Calculated properties

r²SCAN predicts that triclinic HfTiMo2O10 in P-1 (+2.4% uniaxial strain along [001]) has a first-shell Hf bond distance (max.) of 2.128 Å and a mean transverse strain ε_trans of -0.447 %.